First-principles data

NpCo2Si2 in I4/mmm was studied in DFT-PBEsol, where its mean density of states in a window of roughly ±0.4 eV centred on EF equals 1.636 states/eV per atom and its highest spin moment of any atom equals 3.281 μB.
Within DFT-HSE06, Ti(Zr) (site 1 of 2) in Hf3Zr4TaN8 (hafnium zirconium tantalum nitride) in R-3m (1 in 8) is found to have a mean density of states in a window of roughly ±0.4 eV centred on EF of 0.284 states/eV per atom.
TiSiGe in P2/c was studied in DFT-r2SCAN, where its mean density of states in a window of roughly ±0.4 eV centred on EF equals 0.349 states/eV per atom.
Cd(In) (site 1 of 2) in Sc12In3Sn intermetallic in P4/mmm (1 in 6) was studied in mTASK, where its mean density of states in a window of roughly ±0.4 eV centred on EF equals 1.330 states/eV per atom.